ordered Mg0.5Zn0.5O (No. 156), Mg vacancy (VMg)
functional: r2SCAN with HSE06 band edges
zero-phonon line for electron capture in charge state -1: 1.33 eV
Franck–Condon relaxation energy on electron trapping by the -1 charge state: 0.75 eV
mean energy of the phonons coupled to electron capture by a center of charge -1: 60 meV
Huang–Rhys factor (lower bound) for electron capture in the -1 charge state: 12.6
classical electron capture barrier for charge state -1: 0.11 eV
luminescence band maximum for radiative capture of an electron by the defect with charge -1: 0.58 eV

Pt4Y4O13 (No. 44)
functional: DFT (r2SCAN)
B0: 194 GPa